Calculations on CaLaSi4 (space group I-4m2, No. 119) with r2SCAN yield a volume of the unit cell of 256.3 Å³ and a number of formula units Z of 2.
Calculations on ZnAu2SiS4 (space group Pmn21, No. 31) with PBEsol yield a volume of the unit cell of 321.4 Å³ and a number of formula units Z of 2.